Q: What does r2SCAN (on a learned potential's structures, which DFT didn't relax again where its forces were small, with any size correction from that potential's own relaxations) give for beta-magnesium arsenide (ion: Mg, by: vacancy, directions: 3)?
A: The activation barrier for magnesium vacancy migration in three dimensions is 0.66 eV.